Simulation summary

NbF5 (niobium pentafluoride) (P4/n) | optB88-vdW | unit cell volume 162.4 Å³ | number of atoms in the cell 12 | volume per atom 13.53 Å³